Calculated properties

Calculations on pyrochlore Gd2Mo2O7 with r²SCAN+DMFT at 600 K yield a magnetic ions' share of the states at the poorer edge of the gap by DMFT, taken as 0 if there is no gap or a wide band sets it of 0.00 %.
Calculations on Ti4MnBi2 [#140] (double counting: fixed, bands: r2scan, kelvin: 600) with r²SCAN+DMFT at 600 K with a fixed double counting yield a magnetic ions' share of the states at the poorer edge of the gap by DMFT, taken as 0 if there is no gap or a wide band sets it of 0.00 %.
Calculations on Ti11MnO4 [#194] (u: 5.3, double counting: fixed, bands: r2scan, kelvin: 600) with r²SCAN+DMFT at 600 K with U = 5.3 eV, no U on the anions and a fixed double counting yield a magnetic ions' share of the states at the poorer edge of the gap by DMFT, taken as 0 if there is no gap or a wide band sets it of 0.00 %.
With PBEsol+DMFT at 600 K with J = 0.7 eV and a fixed double counting, we obtain for Nb4Fe5Ge3 [#12] (j: 0.7, double counting: fixed, bands: pbesol, kelvin: 600) a magnetic ions' share of the states at the poorer edge of the gap by DMFT, taken as 0 if there is no gap or a wide band sets it of 0.00 %.
Calculations on Ti2NiRh5 [#55] with r²SCAN+DMFT at 600 K with a fixed double counting yield a magnetic ions' share of the states at the poorer edge of the gap by DMFT, taken as 0 if there is no gap or a wide band sets it of 0.00 %.
With PBEsol+DMFT at 600 K with a fixed double counting, we obtain for TaCo2Ni [#166] (double counting: fixed, kelvin: 600) a magnetic ions' share of the states at the poorer edge of the gap by DMFT, taken as 0 if there is no gap or a wide band sets it of 0.00 %.
Calculations on Fe4Co3Ni [#229] (double counting: fixed, bands: pbesol, kelvin: 600) with PBEsol+DMFT at 600 K with a fixed double counting yield a magnetic ions' share of the states at the poorer edge of the gap by DMFT, taken as 0 if there is no gap or a wide band sets it of 0.00 % and a mean lasting moment of the Fe atoms by DMFT of 2.31 μB.
Calculations on Fe3B2 [#127] (double counting: fixed, bands: r2scan, kelvin: 300) with r²SCAN+DMFT at 300 K with a fixed double counting yield a magnetic ions' share of the states at the poorer edge of the gap by DMFT, taken as 0 if there is no gap or a wide band sets it of 0.00 %.
Calculations on Mn2Co3Ga [P63/mmc] (double counting: fixed, bands: r2scan, kelvin: 600) with r²SCAN+DMFT at 600 K with a fixed double counting yield a magnetic ions' share of the states at the poorer edge of the gap by DMFT, taken as 0 if there is no gap or a wide band sets it of 0.00 % and a mean lasting moment of the Mn atoms by DMFT of 3.58 μB.
Calculations on Ti4ZnGa5 [#83] with r²SCAN+DMFT at 600 K with a fixed double counting yield a magnetic ions' share of the states at the poorer edge of the gap by DMFT, taken as 0 if there is no gap or a wide band sets it of 0.00 %.
Calculations on AlNb2O6 [#136] (u: 2.0, j: 0.48, double counting: following, bands: r2scan, kelvin: 600) with r²SCAN+DMFT at 600 K with U = 2 eV and J = 0.48 eV yield a magnetic ions' share of the states at the poorer edge of the gap by DMFT, taken as 0 if there is no gap or a wide band sets it of 0.00 %.
With r²SCAN+DMFT at 600 K, we obtain for LaAg3Ni4O12 [Im-3] a magnetic ions' share of the states at the poorer edge of the gap by DMFT, taken as 0 if there is no gap or a wide band sets it of 0.00 %.
With PBEsol+DMFT at 600 K with a fixed double counting, we obtain for Fe3H [P4/nmm] (double counting: fixed, kelvin: 600) a magnetic ions' share of the states at the poorer edge of the gap by DMFT, taken as 0 if there is no gap or a wide band sets it of 0.00 %.
With PBEsol+DMFT at 600 K with a fixed double counting, we obtain for Mn2Fe5 [P-1] a magnetic ions' share of the states at the poorer edge of the gap by DMFT, taken as 0 if there is no gap or a wide band sets it of 0.00 % and a mean lasting moment of the Mn atoms by DMFT of 3.06 μB.
With PBEsol+DMFT at 600 K with a fixed double counting, we obtain for Co6PdPt [#225] (double counting: fixed, bands: pbesol, kelvin: 600) a magnetic ions' share of the states at the poorer edge of the gap by DMFT, taken as 0 if there is no gap or a wide band sets it of 0.00 %.
With r²SCAN+DMFT at 600 K, we obtain for Sc3MoO6 [Ia-3] (double counting: following, bands: r2scan, kelvin: 600) a magnetic ions' share of the states at the poorer edge of the gap by DMFT, taken as 0 if there is no gap or a wide band sets it of 66 %.